DFT results

Compound & Space group & Theory & Remark & Result \\
\hline
Ni12O13 & No. 148 & DFT-HSE06 & - & volume of the conventional unit cell (hexagonal axes, 75 atoms) 697.5 Å³ \\
ordered Ge0.125Si0.875 & No. 25 & PET-OMat-S (machine-learned potential) & - & volume of the conventional unit cell (8 atoms) 166.1 Å³ \\
GaAlN2 & No. 31 & SevenNet-l3i5+D3(BJ) (machine-learned potential) & - & volume of the conventional unit cell 87.50 Å³; number of formula units Z 2; volume per atom 10.94 Å³ \\
SnSi2CGe2 & No. 44 & SevenNet-l3i5 (machine-learned potential) & doubtful: it relaxed to a cell whose proportions differ from the given one's by over 8% & volume of the conventional unit cell 236.7 Å³; number of atoms in the cell 12 \\
MoOS & No. 129 & DFT-PBEsol & - & volume of the conventional unit cell (6 atoms) 82.23 Å³ \\
W2B3 & Imm2 & DFT-r2SCAN & - & volume of the conventional unit cell 96.90 Å³; number of formula units Z 2 \\
Mg3Pt12Cu & No. 123 & DFT-r2SCAN & - & volume of the conventional unit cell 239.8 Å³; number of formula units Z 1 \\
Pd2Ge3 & P63/mmc & rMS-RPBEl & - & volume of the conventional unit cell (10 atoms) 174.8 Å³ \\